Computed values

crystal & symmetry & method & conventional cell volume [Å³] & number of atoms in the cell & volume per atom [Å³] \\
\hline
Zr2Mo & P-3m1 & DFT-r2SCAN & 119.8 & 6 & 19.96 \\